{"compound": "SrCr₀.₇₅W₀.₂₅O₄", "space_group": "I4₁/a", "system": "random solid solution", "method": "HSE06", "separation between the VBM and the conduction-band edge close to wave vector (0.36, 0.54, 0) [eV]": 4.26}
{"compound": "Sb₂.₅₇₁Bi₁.₄₂₉GeTe₇", "space_group": "P3̄m1", "system": "random solid solution", "method": "HSE06", "L-valley energy gap measured from the VBM [eV]": 0.86, "separation between the VBM and the conduction-band edge close to wave vector (0.34, 0, 0.32) [eV]": 0.92, "separation between the VBM and the conduction-band edge close to wave vector (0, 0.15, 0.13) [eV]": 1.01}
{"compound": "Cu0.875Ag0.125AlTe2", "space_group": "I-42d", "system": "random alloy", "method": "HSE06", "separation between the VBM and the conduction-band edge close to wave vector (0.06, 0, 1) [eV]": 2.34, "energy gap to the conduction band edge at the zone-boundary point k = (0.5, 0.5, 0) [eV]": 2.38}
{"compound": "LuTa₀.₃₅Nb₀.₆₅O₄", "space_group": "C2/c", "system": "random solid solution", "method": "HSE06", "separation between the VBM and the conduction-band edge close to wave vector (0.01, 0.2, 0.35) [eV]": 5.32, "energy gap to the conduction band edge at the zone-boundary point k = (0, 1, 0) [eV]": 5.32, "separation between the VBM and the conduction-band edge close to wave vector (0.2, 1, −0.14) [eV]": 5.42, "separation between the VBM and the conduction-band edge close to wave vector (0.59, 0, −0.61) [eV]": 5.57}